compound & symmetry & functional & result \\
\hline
B2 AlNi & Pm$\bar{3}$m, #221 & MACE-MPA-0 (machine-learned potential) & cell volume (Z = 1) 24.00 Å³ \\
monoclinic CaAuO$_2$ & C2/m, #12 & r²SCAN & unit cell volume (Z = 4) 224.6 Å³; volume per atom 14.04 Å³ \\